First-principles data

At the DFT (r2SCAN) level, Mg15Mn (P-6m2) shows a ρ × λ (worst axis) of 19.1 ×10⁻¹⁶ Ω m² and a transport spin polarization Pt of 20 %.